Simulation summary

Nb3Mo (Fm-3m) was studied in DFT (PBEsol), where its electronic density of states near the Fermi level (within about 0.4 eV) equals 0.995 states/eV per atom, its maximum zone-centre vibrational frequency of the computational cell equals 244.0 1/cm and its mixing enthalpy (reference states: Mo and Nb, both in space group Im3̄m) equals -58.81 meV atom⁻¹.
ZnCd₂MgTe₄ (Amm2, No. 38) was studied in PBEsol+U, where its calculated widest gap in the density of states around EF equals 0.978 eV and its calculated ε(lowest unoccupied) − ε(highest occupied) equals 0.978 eV.